- Rh2CaP2 (I4/mmm): MACE-MPA-0 (machine-learned potential) cell volume per atom 15.9 Å3/atom
- ScSBr (Cmcm): DFT (r2SCAN) heat of formation -2.10 eV atom⁻¹
- AuBiSeBr2 (Cmcm): r2SCAN+D4 mass per unit volume 7.77 g/cm^3
- LuSO5H (Pnma): DFT (r2SCAN) magnetic moment per atom 0.00 μB per atom
- In2YAlN4 (I-4): DFT (PBEsol) hole effective mass (harmonic mean over directions) 2.187 m0
- ZnAu3Sr2 (Pmm2): r2SCAN+rVV10 solar absorptivity of a planar surface 38 %, −ε′/ε″ (633 nm) 0.45, optical reflectance for 633 nm light 48 %, visible light transmittance of a film 10 nm thick 40 %, reflectance difference between polarizations at 633 nm 45 points
- SnBaPCl (R3m), 2D sheet, 2-layer stack: LAK (remark: doubtful) conduction band minimum below the vacuum level 3.40 eV
- Rh2TiScGe2 (Pnma): DFT (r2SCAN) mass per unit volume 7.74 g/cm^3, energy above the convex hull of competing phases 38 meV/atom, atomisation energy per atom 5.46 eV atom⁻¹, density of states at the Fermi level 0.42 per eV per atom
- ZrIBr (Pnma): vdW-DF3-opt2 energy above the convex hull of competing phases 9 meV/atom
- Pd2RhScH2 (C2): DFT (r2SCAN) line resistivity at 8 nm linewidth and 300 K (square cross-section, r2SCAN) 32.1 μΩ cm
- Zn2Au (Fm-3m): PET-OMAD-S (machine-learned potential) heat of formation -0.10 eV atom⁻¹
- B32 lithium aluminide: DFT (PBE) electronic density of states near the Fermi level (within about 0.4 eV) 0.180 states/eV per atom
- InHg3 (Pm-3m): PBEsol with the coupling to phonons γ 4.97 mJ/(mol K²)
- MnCl3 (P31): r2SCAN+rVV10 maximum eigenvalue of the hole effective-mass tensor 2.47 m0, splitting between the top two valence bands at the VBM 0.50 eV, closest approach in energy of the next band to the lowest conduction band in the vicinity of the CBM 0.08 eV, closest approach in energy of the top valence band to the next lower band around the VBM 0.31 eV
- BiCaRb (P4/nmm): DFT (PBE) mass per unit volume 4.23 g/cm^3, energy above the convex hull of competing phases -88 meV/atom, atomisation energy per atom 2.45 eV atom⁻¹
- HgSrS2 (R-3m): hybrid DFT (HSE06) theoretical band gap 3.21 eV